Formula & Space group & Functional & Result \\
\hline
hcp Co & - & DFT-PBEsol & volume of the unit cell 20.73 Å³; number of atoms in the cell 2 \\
Sr3LaRhO6 & R-3c & DFT-r2SCAN & volume of the conventional unit cell (hexagonal axes, Z = 6) 978.8 Å³ \\